Calculated properties

r2SCAN+rVV10 with HSE06 band edges gives a native selenium interstitial in Cd4TeSe3 (Pmm2, orthorhombic) (remark: further charges may be stable) a transition level above valence band (+2/0) of 0.31 eV and a transition level below conduction band (+2/0) of 0.98 eV.